Computed values

We ran r2SCAN meta-GGA on C1 N1 (Pnnm) (300 K) and found that its median free path ℓ of the phonons that carry heat is 390 nm, its thermal-conductivity-weighted median phonon group velocity is 9.2 km/s and its median τ of heat-carrying phonons is 36 ps.
When Hf2 S1 (P6<sub>3</sub>/mmc) (300 K) is calculated with r2SCAN meta-GGA, the median free path ℓ of the phonons that carry heat is 100 nm, the thermal-conductivity-weighted median phonon group velocity is 1.8 km/s and the median τ of heat-carrying phonons is 50 ps.
When Ag1 Al1 S1 Se1 (I2<sub>1</sub>2<sub>1</sub>2<sub>1</sub>) (300 K) is calculated with r2SCAN meta-GGA, the median free path ℓ of the phonons that carry heat is 4.1 nm, the thermal-conductivity-weighted median phonon group velocity is 1.3 km/s and the median τ of heat-carrying phonons is 3.5 ps.
When Mg3SbN (Pm-3m) (at 600 K) is calculated with r2SCAN meta-GGA, the median free path ℓ of the phonons that carry heat is 8.7 nm, the thermal-conductivity-weighted median phonon group velocity is 3.3 km/s and the median τ of heat-carrying phonons is 3.1 ps.
When RuIn3 (P42/mnm) (at 300 K) is calculated with r2SCAN meta-GGA, the median free path ℓ of the phonons that carry heat is 50 nm, the thermal-conductivity-weighted median phonon group velocity is 2.1 km/s and the median τ of heat-carrying phonons is 22 ps.
When O2 V1 (Pnma) (600 K) is calculated with r²SCAN+U, the median free path ℓ of the phonons that carry heat is 8.4 nm, the thermal-conductivity-weighted median phonon group velocity is 3.2 km/s and the median τ of heat-carrying phonons is 2.4 ps.
We ran r²SCAN+rVV10 on Ga1 In1 Mn1 S4 (R3m) (300 K) and found that its median free path ℓ of the phonons that carry heat is 34 nm, its thermal-conductivity-weighted median phonon group velocity is 2.1 km/s and its median τ of heat-carrying phonons is 15 ps.
When Mg2Sn3O8 (C2/m) (at 300 K) is calculated with r2SCAN meta-GGA, the median free path ℓ of the phonons that carry heat is 77 nm, the thermal-conductivity-weighted median phonon group velocity is 3.5 km/s and the median τ of heat-carrying phonons is 19 ps.
When Ba1 O5 Y2 Zn1 (Pnma) (600 K) is calculated with r2SCAN meta-GGA, the median free path ℓ of the phonons that carry heat is 15 nm, the thermal-conductivity-weighted median phonon group velocity is 2.8 km/s and the median τ of heat-carrying phonons is 4.2 ps.
When Cr1 O4 Rh1 Zn1 (Imma) (600 K) is calculated with r²SCAN+U, the median free path ℓ of the phonons that carry heat is 100 nm, the thermal-conductivity-weighted median phonon group velocity is 3.4 km/s and the median τ of heat-carrying phonons is 24 ps.
We ran r2SCAN meta-GGA on Be1 Li2 S4 Si1 (I-4) (300 K) and found that its median free path ℓ of the phonons that carry heat is 81 nm, its thermal-conductivity-weighted median phonon group velocity is 3.5 km/s and its median τ of heat-carrying phonons is 21 ps.
When ordered Ga<sub>0.875</sub>Al<sub>0.125</sub>As (F-43m) (300 K) is calculated with r2SCAN meta-GGA, the median free path ℓ of the phonons that carry heat is 320 nm, the thermal-conductivity-weighted median phonon group velocity is 2.6 km/s and the median τ of heat-carrying phonons is 100 ps.
When Si1 Ta2 (I4/mcm) (300 K) is calculated with r2SCAN meta-GGA, the median free path ℓ of the phonons that carry heat is 120 nm, the thermal-conductivity-weighted median phonon group velocity is 2.0 km/s and the median τ of heat-carrying phonons is 70 ps.
We ran r2SCAN meta-GGA on Al2 S4 Zn1 (Fd-3m) (600 K) and found that its median free path ℓ of the phonons that carry heat is 52 nm, its thermal-conductivity-weighted median phonon group velocity is 3.8 km/s and its median τ of heat-carrying phonons is 11 ps.
When BaO (P63/mmc) (at 300 K) is calculated with r²SCAN+rVV10, the median free path ℓ of the phonons that carry heat is 33 nm, the thermal-conductivity-weighted median phonon group velocity is 2.2 km/s and the median τ of heat-carrying phonons is 12 ps.
We ran r2SCAN meta-GGA on Ca1 Hf1 N2 (R-3m) (300 K) and found that its median free path ℓ of the phonons that carry heat is 29 nm, its thermal-conductivity-weighted median phonon group velocity is 3.5 km/s and its median τ of heat-carrying phonons is 8.7 ps.